{"compound": "GaIn2BN4", "space_group": "Pm", "method": "PET-OMat-S (machine-learned potential)", "unit-cell volume (Z = 1) [Å³]": 96.36}
{"compound": "Tc2 Ti1 V2", "space_group": "#166", "method": "DFT (r2SCAN)", "conventional cell volume (hexagonal axes) [Å³]": 210.6, "number of atoms in the cell": 15, "volume per atom [Å³]": 14.04}
{"compound": "LiSr2AlO4", "space_group": "I-4", "method": "hybrid DFT (HSE06)", "unit cell volume [Å³]": 216.8, "number of formula units Z": 2}
{"compound": "2H-AlP", "method": "DFT-PBE", "conventional cell volume (Z = 2) [Å³]": 83.50, "volume per atom [Å³]": 20.88}
{"compound": "Al2 Te3", "space_group": "#122", "method": "DFT (r2SCAN)", "unit-cell volume (40 atoms) [Å³]": 2794}
{"compound": "F6 Ra1 Sr2", "space_group": "#139", "method": "r2SCAN+rVV10", "volume of the unit cell (18 atoms) [Å³]": 317.7}
{"compound": "Ca1 Ga2 Ni5", "space_group": "#71", "method": "DFT (r2SCAN)", "unit cell volume (16 atoms) [Å³]": 223.8}
{"compound": "Hf1 Ni4 Pt1", "space_group": "#216", "method": "DFT (r2SCAN)", "cell volume V [Å³]": 299.9, "number of atoms in the cell": 24}
{"compound": "Ca1 O3 Pd1", "space_group": "#182", "method": "hybrid DFT (HSE06)", "cell volume V (Z = 2) [Å³]": 135.0}
{"compound": "O3 S2 Sc4 Se1", "space_group": "#5", "method": "DFT-PBE", "cell volume [Å³]": 330.7, "number of formula units Z": 2}
{"compound": "Al7 As2 N2 P3", "space_group": "#44", "method": "GFN1-xTB (tight binding)", "unit cell volume [Å³]": 517.1, "number of atoms in the cell": 28, "volume per atom [Å³]": 18.47}
{"compound": "Ta2Pd", "space_group": "I4/mmm", "method": "PET-OMat-S (machine-learned potential)", "cell volume V [Å³]": 102.5, "number of formula units Z": 2}
{"compound": "Cu3 Na1 S4 Zr1", "space_group": "#215", "method": "r2SCAN+rVV10", "unit cell volume (Z = 1) [Å³]": 186.9, "volume per atom [Å³]": 20.77}
{"compound": "Bi1 O4 Sc1", "space_group": "#65", "method": "MACE-MPA-0 (machine-learned potential)", "conventional cell volume (Z = 2) [Å³]": 161.6}
{"compound": "Ca1 Mo1 O6 Sr2", "space_group": "#225", "method": "PET-OMat-S (machine-learned potential)", "unit-cell volume (40 atoms) [Å³]": 576.6, "volume per atom [Å³]": 14.42}
{"compound": "Cu2ZnB2S5", "space_group": "P1", "method": "hybrid DFT (HSE06)", "unit cell volume [Å³]": 152.6, "number of atoms in the cell": 10}
{"compound": "PbVO3", "space_group": "P4mm", "method": "DFT (r2SCAN)", "unit cell volume [Å³]": 68.35, "number of formula units Z": 1}
{"compound": "WPt2", "space_group": "Cmcm", "method": "PET-OMat-S (machine-learned potential)", "cell volume V [Å³]": 186.1, "number of formula units Z": 4}
{"compound": "Mo2 S7 Se1 W2", "space_group": "#156", "method": "rVV10", "unit cell volume [Å³]": 226.8, "number of formula units Z": 1, "volume per atom [Å³]": 18.90}
{"compound": "Hf3TiO8", "space_group": "Immm", "method": "DFT-PBEsol", "conventional cell volume [Å³]": 284.2, "number of atoms in the cell": 24, "volume per atom [Å³]": 11.84}
{"compound": "I5 Nb1", "space_group": "#2", "method": "revPBE", "remark": "it relaxed far from the starting structure", "unit cell volume [Å³]": 1010, "number of atoms in the cell": 12}
{"compound": "As1 Be1 Cs1", "space_group": "#194", "method": "DFT-PBEsol", "cell volume V [Å³]": 153.0, "number of formula units Z": 2}
{"compound": "Cd4Te3Se", "space_group": "R3m", "method": "DFT-PBE", "volume of the conventional unit cell (hexagonal axes) [Å³]": 674.3, "number of formula units Z": 3, "volume per atom [Å³]": 28.10}
{"compound": "H26Si14C5O25", "space_group": "#1", "method": "r2SCAN+rVV10", "volume of the unit cell (Z = 1) [Å³]": 1122}